r²SCAN run on La₃DyO₆ in R3̄ finished: energy offset between the first and second valence bands = 0.00 eV